Simulation summary

compound; space group; functional; V/N [Å³/atom]
C4H16Br3CeO4; P-1; r2SCAN+rVV10; 11.8
ZnYAsO; P4/nmm; HSE06+D3; 16.4